Simulation summary

Formula; Space group; Method; Result
LaFeWO6; Pc; r2SCAN+U; "⟨q_Bader⟩(La) 2.20 e; ⟨q_Bader⟩(Fe) 1.98 e; ⟨q_Bader⟩(W) 3.20 e; ⟨q_Bader⟩(O) -1.23 e"
Nb4InGaB2; P-6m2; DFT-r2SCAN; "⟨q_Bader⟩(Nb) 1.13 e; ⟨q_Bader⟩(In) -0.55 e; ⟨q_Bader⟩(Ga) -0.69 e; ⟨q_Bader⟩(B) -1.65 e"
Nb3Rh2Ir3; Pmmm; DFT-r2SCAN; "⟨q_Bader⟩(Nb) 1.32 e; ⟨q_Bader⟩(Rh) -0.63 e; ⟨q_Bader⟩(Ir) -0.90 e"
Ba5In2Sn5; C2/m; DFT-r2SCAN; "⟨q_Bader⟩(Ba) 1.18 e; ⟨q_Bader⟩(In) -0.24 e; ⟨q_Bader⟩(Sn) -1.09 e"
PdCu5Au6; Immm; DFT-r2SCAN; "⟨q_Bader⟩(Pd) -0.05 e; ⟨q_Bader⟩(Cu) 0.37 e; ⟨q_Bader⟩(Au) -0.30 e"
La2MgAg3Zn4; P-4m2; DFT-r2SCAN; "⟨q_Bader⟩(La) 1.51 e; ⟨q_Bader⟩(Mg) 1.42 e; ⟨q_Bader⟩(Ag) -0.90 e; ⟨q_Bader⟩(Zn) -0.43 e"
TlYGa2I6; R3; r2SCAN+rVV10; "⟨q_Bader⟩(Tl) 0.62 e; ⟨q_Bader⟩(Y) 1.96 e; ⟨q_Bader⟩(Ga) 0.56 e; ⟨q_Bader⟩(I) -0.62 e"
La4PtSn3; Pmm2; DFT-r2SCAN; "⟨q_Bader⟩(La) 1.39 e; ⟨q_Bader⟩(Pt) -1.76 e; ⟨q_Bader⟩(Sn) -1.26 e"
ScHfZn4; Pmmm; DFT-r2SCAN; "⟨q_Bader⟩(Sc) 1.51 e; ⟨q_Bader⟩(Hf) 1.33 e; ⟨q_Bader⟩(Zn) -0.71 e"
WFeB4; P-6m2; DFT-r2SCAN; "⟨q_Bader⟩(W) 0.98 e; ⟨q_Bader⟩(Fe) 0.50 e; ⟨q_Bader⟩(B) -0.37 e"
MgBeSn2P4; I-4; DFT-r2SCAN; "⟨q_Bader⟩(Mg) 1.61 e; ⟨q_Bader⟩(Be) 1.61 e; ⟨q_Bader⟩(Sn) 1.02 e; ⟨q_Bader⟩(P) -1.32 e"
Ti2NiPt2CuZn2; P-4m2; DFT-r2SCAN; "⟨q_Bader⟩(Ti) 1.54 e; ⟨q_Bader⟩(Ni) -0.33 e; ⟨q_Bader⟩(Pt) -1.55 e; ⟨q_Bader⟩(Cu) -0.25 e; ⟨q_Bader⟩(Zn) 0.30 e"
La4C2Se; R-3m; r2SCAN+rVV10; "⟨q_Bader⟩(La) 1.35 e; ⟨q_Bader⟩(C) -2.03 e; ⟨q_Bader⟩(Se) -1.35 e"
ErAsTe; Pnma; DFT-r2SCAN; "⟨q_Bader⟩(Er) 1.73 e; ⟨q_Bader⟩(As) -0.65 e; ⟨q_Bader⟩(Te) -1.08 e"
C32H30CoN2O10; P-1; r2SCAN+rVV10; "⟨q_Bader⟩(N) -1.33 e; ⟨q_Bader⟩(H) 0.15 e; ⟨q_Bader⟩(Co) 1.42 e; ⟨q_Bader⟩(C) 0.28 e; ⟨q_Bader⟩(O) -1.23 e"
BiInS2; P2; r2SCAN+rVV10; "⟨q_Bader⟩(Bi) 0.53 e; ⟨q_Bader⟩(In) 1.43 e; ⟨q_Bader⟩(S) -0.98 e"
FeZr4Se8; C2/m; DFT-r2SCAN; "⟨q_Bader⟩(Fe) 0.83 e; ⟨q_Bader⟩(Zr) 1.93 e; ⟨q_Bader⟩(Se) -1.07 e"
CaCoRhSi2; I-4m2; DFT-r2SCAN; "⟨q_Bader⟩(Ca) 1.39 e; ⟨q_Bader⟩(Co) -0.37 e; ⟨q_Bader⟩(Rh) -1.34 e; ⟨q_Bader⟩(Si) 0.16 e"
CeHgV2O8; I-4m2; DFT-r2SCAN; "⟨q_Bader⟩(Ce) 2.50 e; ⟨q_Bader⟩(Hg) 1.28 e; ⟨q_Bader⟩(V) 2.26 e; ⟨q_Bader⟩(O) -1.04 e"
Ba2BiAs2; Cmmm; r2SCAN+rVV10; "⟨q_Bader⟩(Ba) 1.27 e; ⟨q_Bader⟩(Bi) -0.82 e; ⟨q_Bader⟩(As) -0.85 e"
SrAu9Zn2; I41/amd; DFT-r2SCAN; "⟨q_Bader⟩(Sr) 1.53 e; ⟨q_Bader⟩(Au) -0.31 e; ⟨q_Bader⟩(Zn) 0.65 e"
LiCrAl6; P4/mmm; DFT-r2SCAN; "⟨q_Bader⟩(Li) 0.85 e; ⟨q_Bader⟩(Cr) -0.10 e; ⟨q_Bader⟩(Al) -0.12 e"
Na3AmF6; P21/c; DFT-r2SCAN; "⟨q_Bader⟩(Na) 0.91 e; ⟨q_Bader⟩(Am) 2.25 e; ⟨q_Bader⟩(F) -0.83 e"
Rb3AuClF; P21/m; r2SCAN+rVV10; "⟨q_Bader⟩(Rb) 0.84 e; ⟨q_Bader⟩(Au) -0.78 e; ⟨q_Bader⟩(Cl) -0.85 e; ⟨q_Bader⟩(F) -0.88 e"